## In4AlAs3Sb2 in Cm
HSE06 results
electron effective mass: 0.04 electron masses

## KAgZnCl4 in P21/m
r2SCAN+rVV10 results
electron effective mass: 0.42 electron masses

## tetragonal perovskite CaMnO3
r2SCAN+U results
electron effective mass: 0.65 electron masses

## Pb3O4 in Pbam
r²SCAN results
electron effective mass: 0.57 electron masses

## SrMgF4 in P21/c
r²SCAN results
electron effective mass: 0.53 electron masses

## LiBiCdF6 in P-31c
r²SCAN results
electron effective mass: 0.76 electron masses

## BaPtAs2O8 in C2/m
r2SCAN+D3(BJ)-ATM results
remark: doubtful
electron effective mass: 1.45 electron masses

## K3NaMo2O8 in P-3m1
TASK results
remark: doubtful
electron effective mass: 6.01 electron masses

## Ra2UO3N in Immm
r²SCAN results
electron effective mass: 0.98 electron masses

## C14H10O2N2Br2 in P-1
r2SCAN+rVV10 results
electron effective mass: 1.70 electron masses

## TiHf2O6 in P-31m
r²SCAN results
electron effective mass: 1.57 electron masses

## K3Li2PtF9 in P-3m1
r²SCAN results
electron effective mass: 4.00 electron masses

## LiTiO(PO4) in Pnma
r²SCAN results
electron effective mass: 14.00 electron masses

## NaLaSn2O6 in P4/mmm
PBEsol results
electron effective mass: 0.22 electron masses

## BiGa2IrO8 in Cmmm
r²SCAN results
electron effective mass: 3.40 electron masses

## Ca4N2HI in R-3m
LDA (VWN) results
electron effective mass: 0.74 electron masses

## BeCaSnSiP4 in I-4
PBEsol+D3(BJ) results
electron effective mass: 0.32 electron masses

## chalcopyrite CuGaS2, +0.75% [100] uniaxial strain
HSE06 results
electron effective mass: 0.20 electron masses
experiment: unstrained CuGaS2 (I-42d): electron mass = 0.13 m_e (phase-shift-difference)

## CF4 in C2/c
r2SCAN+D3(BJ) results
electron effective mass: 0.67 electron masses

## Ca3BeN2O in P4/mmm
PBEsol+U results
electron effective mass: 0.34 electron masses

## RbClF in I4/mmm
r²SCAN results
electron effective mass: 1.78 electron masses

## AgCuS in Cmcm
r²SCAN results
electron effective mass: 0.67 electron masses

## K2PbSnAs2 in P3m1
PBEsol results
electron effective mass: 0.19 electron masses

## Ba2PmPaAs4 in P2/m
r2SCAN+rVV10 results
electron effective mass: 0.36 electron masses